First-principles data

Mg2STe (No. 122) was studied in PET-OMAD-S (machine-learned potential), where its volume of the unit cell equals 438.0 Å³ and its number of formula units Z equals 4.